formula; symmetry; method; net magnetic moment μ [μB per atom]
RbB2F7; Imm2; r²SCAN0; 0.00